Crystal  Symmetry  System  Method  Result
monoclinic F$_9$PdPt$_2$  C2  (1 1 -2) surface, outermost layer PtF, subsurface F, from the bulk band edges  DFT-r2SCAN  surface ionisation energy 7.59 eV
swedenborgite (Be$_4$NaO$_7$Sb)  -  hole transport  r2SCAN + SOC  Seebeck coefficient (1e+18 cm⁻³ doping, 600 K) 819 uV/K; Seebeck coefficient (1e+19 cm⁻³ doping, 600 K) 620 uV/K; Seebeck coefficient (1e+20 cm⁻³ doping, 600 K) 422 uV/K; Seebeck coefficient (1e+21 cm⁻³ doping, 600 K) 223 uV/K